| compound | space group | observed | theory | remark | result |
|---|---|---|---|---|---|
| Mg$_2$NbBO$_6$ | Pnma | - | r²SCAN | - | energy above hull (E$_{hull}$) 1 meV/atom; atomization energy per atom 6.25 eV per atom; theoretical density 4.16 g/cm³ |
| CsTl2PbCl5 | Immm | - | r2SCAN+rVV10 | - | energy above hull (E$_{hull}$) 73 meV/atom; atomization energy per atom 3.17 eV per atom; theoretical density 4.83 g/cm³; formation energy with SOC -1.414 eV per atom |
| NaCaInBr$_6$ | P$\bar{3}$1c | - | r2SCAN+rVV10 | - | energy above hull (E$_{hull}$) 14 meV/atom; atomization energy per atom 3.25 eV per atom; theoretical density 3.95 g/cm³ |
| NaBa$_4$Am$_3$O$_{12}$ | Im$\bar{3}$m | - | r²SCAN | - | energy above hull (E$_{hull}$) 0.0 meV/atom; atomization energy per atom 5.34 eV per atom; theoretical density 7.65 g/cm³; formation energy with SOC -2.919 eV per atom |
| ReF$_5$ | C2/c | - | r2SCAN+rVV10 | - | energy above hull (E$_{hull}$) 18 meV/atom; atomization energy per atom 4.38 eV per atom; theoretical density 6.00 g/cm³; formation energy with SOC -2.295 eV per atom |
| YMgInSe$_3$ | Cmcm | - | r2SCAN+rVV10 | - | energy above hull (E$_{hull}$) 111 meV/atom; atomization energy per atom 4.22 eV per atom; theoretical density 4.74 g/cm³ |
| Fr$_2$MnTiS$_4$ | Fddd | - | r2SCAN+rVV10 | - | energy above hull (E$_{hull}$) 1 meV/atom; theoretical density 4.40 g/cm³; formation energy with SOC -1.486 eV per atom |
| Gd$_3$OSF$_5$ | Pm | - | r²SCAN | - | energy above hull (E$_{hull}$) 1 meV/atom; atomization energy per atom 6.22 eV per atom; theoretical density 7.01 g/cm³ |
| YZnInTe3 | Pnma | - | r2SCAN+rVV10 | - | energy above hull (E$_{hull}$) 36 meV/atom; atomization energy per atom 3.61 eV per atom; theoretical density 5.85 g/cm³; formation energy with SOC -0.907 eV per atom |
| K$_3$Yb(SO$_4$)$_3$ | Cc | - | r²SCAN | - | energy above hull (E$_{hull}$) 0.0 meV/atom; atomization energy per atom 4.62 eV per atom; theoretical density 3.33 g/cm³; formation energy with SOC -2.127 eV per atom |
| LiSrAuS$_2$ | P2/c | - | r²SCAN | - | energy above hull (E$_{hull}$) 37 meV/atom; atomization energy per atom 3.99 eV per atom; theoretical density 5.19 g/cm³; formation energy with SOC -1.440 eV per atom |
| Tl2TbBiSe4 | P2/m | - | r2SCAN+rVV10 | 4f levels left out | energy above hull (E$_{hull}$) 3 meV/atom; theoretical density 7.78 g/cm³; formation energy with SOC -0.992 eV per atom |
| ordered KI$_{0.5}$Br$_{0.125}$Cl$_{0.375}$ | R$\bar{3}$m | - | r2SCAN+rVV10 | - | energy above hull (E$_{hull}$) 16 meV/atom; atomization energy per atom 3.10 eV per atom; theoretical density 2.83 g/cm³; formation energy with SOC -1.928 eV per atom |
| Cs$_2$LiAl$_3$F$_{12}$ | R$\bar{3}$m | - | r²SCAN | - | energy above hull (E$_{hull}$) 0.0 meV/atom; atomization energy per atom 5.03 eV per atom; theoretical density 3.93 g/cm³ |
| BaLaCuO$_2$(BO$_3$) | P4bm | - | r²SCAN | - | energy above hull (E$_{hull}$) 0.0 meV/atom; atomization energy per atom 6.09 eV per atom; theoretical density 6.12 g/cm³ |
| Rb$_3$TbEr$_2$S$_6$ | C2/m | - | r2SCAN+rVV10 | 4f levels left out | energy above hull (E$_{hull}$) 1 meV/atom; theoretical density 4.90 g/cm³ |
| SrGe2O3S2 | P21/c | SrGe2O3S2 (monoclinic): density 3.882 g/cm³ (calculated from X-ray cell) | r²SCAN | - | energy above hull (E$_{hull}$) 0.0 meV/atom; atomization energy per atom 4.77 eV per atom; theoretical density 3.85 g/cm³ |
| C$_6$H$_5$F$_3$N$_2$OS | Pnma | - | r2SCAN+rVV10 | - | energy above hull (E$_{hull}$) 234 meV/atom; atomization energy per atom 4.78 eV per atom; theoretical density 1.84 g/cm³ |
| Ag$_2$SnCl$_4$ | I4$_1$/amd | - | r2SCAN+rVV10 | - | energy above hull (E$_{hull}$) 43 meV/atom; atomization energy per atom 3.01 eV per atom; theoretical density 4.75 g/cm³; formation energy with SOC -0.856 eV per atom |
| GaTi$_2$V$_2$Se$_8$ | Imm2 | - | r²SCAN | - | energy above hull (E$_{hull}$) 0.0 meV/atom; atomization energy per atom 4.33 eV per atom; theoretical density 5.27 g/cm³ |
| Cs2Sn(PO4)2 | P-3 | - | r²SCAN | - | energy above hull (E$_{hull}$) 0.0 meV/atom; atomization energy per atom 4.96 eV per atom; theoretical density 4.20 g/cm³; formation energy with SOC -2.337 eV per atom |
| Sr$_2$GaAlTe$_5$ | Cmc2$_1$ | - | r2SCAN+rVV10 | - | energy above hull (E$_{hull}$) 72 meV/atom; atomization energy per atom 3.69 eV per atom; theoretical density 5.32 g/cm³; formation energy with SOC -1.103 eV per atom |
| Y$_2$MgPtO$_6$ | R3 | - | r²SCAN | - | energy above hull (E$_{hull}$) 81 meV/atom; atomization energy per atom 5.99 eV per atom; theoretical density 6.87 g/cm³; formation energy with SOC -2.728 eV per atom |
| NpNi2Ge2 | I4/mmm | - | r²SCAN | One compound that might be among its lowest competing phases, NpNi5Ge3 (structure by analogy, space group Pnma, with 36 atoms in its primitive cell), went uncalculated, so the energy above the hull may be too low | energy above hull (E$_{hull}$) 0.0 meV/atom |
| BaMgSn | P6$_3$/mmc | - | r²SCAN | - | energy above hull (E$_{hull}$) 66 meV/atom; atomization energy per atom 2.97 eV per atom; theoretical density 4.43 g/cm³; formation energy with SOC -0.635 eV per atom |
| ScSbO$_3$ | R3m | - | r²SCAN | - | energy above hull (E$_{hull}$) 67 meV/atom; atomization energy per atom 5.58 eV per atom; theoretical density 4.82 g/cm³; formation energy with SOC -2.558 eV per atom |
| CsRb2PaCl8 | P2/m | - | r2SCAN+rVV10 | - | energy above hull (E$_{hull}$) 95 meV/atom; atomization energy per atom 3.86 eV per atom; theoretical density 3.23 g/cm³; formation energy with SOC -2.219 eV per atom |
| Rb$_3$Tl$_2$Br$_9$ | P$\bar{3}$m1 | - | r2SCAN+rVV10 | - | energy above hull (E$_{hull}$) 16 meV/atom; atomization energy per atom 2.68 eV per atom; theoretical density 4.82 g/cm³; formation energy with SOC -1.204 eV per atom |
| VB$_2$O$_4$ | C2/c | - | r2SCAN+U | - | energy above hull (E$_{hull}$) 0.0 meV/atom; theoretical density 4.04 g/cm³ |
| Ag$_5$(PO$_4$)Se | P4/nmm | - | r²SCAN | - | energy above hull (E$_{hull}$) 0.0 meV/atom; atomization energy per atom 3.85 eV per atom; theoretical density 6.88 g/cm³ |
| MoP$_2$O$_7$ | P2$_1$/c | - | r2SCAN+U | - | energy above hull (E$_{hull}$) 5 meV/atom; theoretical density 3.24 g/cm³ |
| CsRbPdI$_4$ | Pmmm | - | r2SCAN+rVV10 | - | energy above hull (E$_{hull}$) 28 meV/atom; atomization energy per atom 2.79 eV per atom; theoretical density 4.24 g/cm³; formation energy with SOC -1.079 eV per atom |